With HSE06, we obtain for BaF4 (P21/m) a calculated energy gap of 3.13 eV.
With r2SCAN+rVV10, we obtain for RbBiS2 (R3m) a calculated direct gap E_g,dir with spin-orbit coupling included of 1.50 eV.
Calculations on BaCdBe2Cl8 (R-3, #148) with r2SCAN yield a convex hull distance ΔE_hull of 22 meV atom⁻¹, an atomization energy per atom of 3.65 eV atom⁻¹ and a ρ of 3.33 g/cm^3.
With r2SCAN+rVV10, we obtain for CsAgZrSe2S (P21/m, #11) a magnitude of the S quadrupole coupling constant of 9.96 MHz and a frequency of the uppermost S NQR line of 5.49 MHz.
Calculations on PtAu2Sn2Bi2 (C2/m, #12) with r2SCAN yield a volume-normalized absorption cross section of a small nanosphere in water (400–700 nm) of 10 μm²/μm³ and a volume-normalized absorption cross section of a small nanosphere in water (700–1350 nm) of 2.3 μm²/μm³.
Calculations on Pb6S5Te (C2/m, #12) with r2SCAN+rVV10 yield a volume of 27.5 Å³ per atom.
With HSE06, we obtain for Zr3Ta3AlIr (R3, #146) (superlattice with a 1 + 1 repeat) (remark: doubtful: it includes the strain energy of another functional's geometry) an E_form of -0.34 eV atom⁻¹.
Calculations on Cs2TlYbF6 (Fm-3m, #225) with r2SCAN yield an average Cs Bader charge of 0.92 e, an average Tl Bader charge of 0.88 e, an average Yb Bader charge of 2.28 e and an average F Bader charge of -0.83 e.
With HSE06, we obtain for SrO2 (Immm, #71) a calculated energy gap of 4.19 eV.
With r2SCAN+rVV10, we obtain for BiSb3S3 (R-3m, #166) a N(E) within ~0.4 eV of E_F of 0.086 states/eV per atom.
With r2SCAN + spin-orbit coupling, we obtain for n-type conduction in Li3AlH6 (R-3, #148) a (S²σ/τ)_max at T = 300 K of 34 ×10¹⁰ W/(m K² s), a (S²σ/τ)_max at T = 600 K of 73 ×10¹⁰ W/(m K² s) and a (S²σ/τ)_max at T = 900 K of 98 ×10¹⁰ W/(m K² s).
With MACE-MPA-0 (machine-learned potential), we obtain for Sc3Hf2AlRh6 (Immm, #71) (under biaxial strain of -3.6% in the (010) plane, other dimensions fixed) (remark: without LO-TO splitting) a highest phonon wavenumber at q = 0 (without LO–TO splitting) of 320 cm^-1.
With r2SCAN, we obtain for FrClF3 (I4/mmm) an average Fr Bader charge of 0.96 e, an average Cl Bader charge of 0.75 e and an average F Bader charge of -0.57 e.
Calculations on Sn4Se3S (Pm) with r2SCAN+rVV10 and r2SCAN yield a second-order elastic constant C11 of 35.4 GPa, a second-order elastic constant C12 of 32.0 GPa, a second-order elastic constant C13 of 17.7 GPa, a second-order elastic constant C22 of 78.6 GPa, a second-order elastic constant C23 of 13.8 GPa and a second-order elastic constant C33 of 56.0 GPa.
Calculations on La3TaO7(110) (Cmcm)/BeTe(111)B (F-43m), fit 2 with r2SCAN+rVV10 yield a separation work of 1.97 J/m2, a minimum interfacial distance of 1.48 angstrom and a dipole potential step across the interface of -3.24 eV.
With r2SCAN+rVV10, we obtain for AgCd2GaTe4 (I-42m, #121) an rms atomic displacement of silver per Cartesian direction at 298 K of 0.176 angstrom, an rms atomic displacement of cadmium per Cartesian direction at 298 K of 0.153 angstrom, an rms atomic displacement of gallium per Cartesian direction at 298 K of 0.125 angstrom and an rms atomic displacement of tellurium per Cartesian direction at 298 K of 0.129 angstrom.
Calculations on Ti2Co3Ni2Al3 (P4mm) (at 8 GPa) with PBEsol yield a N(E) within ~0.2 eV of E_F of 0.754 states/eV per atom and a spin polarization around the Fermi energy of 3.08 %.
Calculations on Fe substituting for Pd in PdIn (Pm-3m) (1 in 16) with MS-B86bl (remark: doubtful: it includes the strain energy of another functional's geometry) yield a substitutional energy of 1.48 eV.
With PBEsol, we obtain for Gd4Pd3PtBi4 (P-43m, #215) an a-axis length of 6.671 angstrom, a ρ of 11.07 g/cm^3 and an average nearest-neighbor distance of 2.879 angstrom.
With r2SCAN, we obtain for amorphous 60.6SiO2·21.2La2O3·18.2ZrO2 (remark: a learned potential made the glass) an ε(0) of 14.0.
Calculations on BaLa2CuS5 (I4/mcm) with r2SCAN yield a volume dependence of the magnetic moment, ∂ln m/∂ln V of 1.66 and a bulk modulus of elasticity of 62.6 GPa.
With r2SCAN, we obtain for ThWCoSi2 (Cccm, #66) a bulk modulus B of 151 GPa.
With HSE06+D3, we obtain for SrSnS3 (Pnma, #62) a calculated minimum direct band gap of 1.94 eV, a calculated E_g^SOC of 1.63 eV, a ρ of 4.64 g/cm^3 and a formation energy with respect to competing phases of -32 meV atom⁻¹.
Calculations on Cs2KOCl (P4/mmm, #123) with HSE06 yield a volume of 35.0 Å³ per atom.
Calculations on SrBiOsO6 (P-31c) with r2SCAN yield a DOS at E_F of 0.43 per eV per atom.
With r2SCAN, we obtain for Ta2O5 (Pmmn, #59) (temperature: 300) a κ_L along c at 300 K (r2SCAN-BTE) of 17.25 W m⁻¹ K⁻¹. Experimentally, Ta2O5 (phase not stated) has a thermal conductivity of 0.12 W/(m K) (cross-plane, 0.5-2.0 um sputtered film on silicon).
With r2SCAN, we obtain for CuTaF6 (R-3, #148) a magnitude of the Ta quadrupole coupling constant of 79.5 MHz, a frequency of the uppermost Ta NQR line of 17.0 MHz, a F-site V_zz of 5.97 ×10²¹ V/m² and an electric field gradient asymmetry η at the fluorine nucleus of 0.24.
With r2SCAN+U, we obtain for Cu2Sc2Ge4O13 (P21/m, #11) a magnetization M of 0.00 μB/atom.
With LDA+U, we obtain for AlVO4 (F-43m) a bulk modulus B of 99 GPa.
With r2SCAN + spin-orbit coupling, we obtain for n-type conduction in LiSrB3S6 (Cc, #9) a Seebeck coefficient (1e+18 cm⁻³ doping, 900 K) of -767 uV/K, a Seebeck coefficient (1e+19 cm⁻³ doping, 900 K) of -569 uV/K, a Seebeck coefficient (1e+20 cm⁻³ doping, 900 K) of -370 uV/K and a Seebeck coefficient (1e+21 cm⁻³ doping, 900 K) of -170 uV/K.
Calculations on Yb2O2Se (P-3m1) with r2SCAN yield a plasma frequency of 1.67 eV, a v_F,rms of 1.30 ×10⁵ m/s, a ρλ of 35.2 ×10⁻¹⁶ Ω m², a lowest Drude plasma frequency of 0.82 eV, a largest principal plasma frequency of 1.96 eV and a product of resistivity and electron mean free path along the most favourable axis of 30.0 ×10⁻¹⁶ Ω m².
Calculations on KBiO2 (C2/c, #15) with r2SCAN yield an electron effective mass for density of states calculations of 0.69 m_0, a conduction-band effective DOS at 300 K of 1.4e+19 cm^-3, an energy separation between the two lowest conduction bands of 1.54 eV, a m_h of 1.3 m_0, a valence band DOS mass of 1.7 m_0 and a N_v at 300 K of 5.4e+19 cm^-3.